{"formula": "CaLaAuSi3", "sg": "P6/mmm", "xc": "r2SCAN", "shear modulus [GPa]": 56, "Young's modulus [GPa]": 138}